Cs2Y2USe6 [C2/m, No. 12] by r²SCAN+rVV10 => average volume per atom 34.6 A^3/atom
CsCuCo2Cl6 [C2/c] by r²SCAN+U+rVV10 => average volume per atom 24.9 A^3/atom
Pb2Sn2Se3Te [Amm2, No. 38] by r²SCAN+rVV10 => average volume per atom 28.6 A^3/atom
Ti4GeSi3 [P21/m, No. 11] by r2SCAN meta-GGA => average volume per atom 15.0 A^3/atom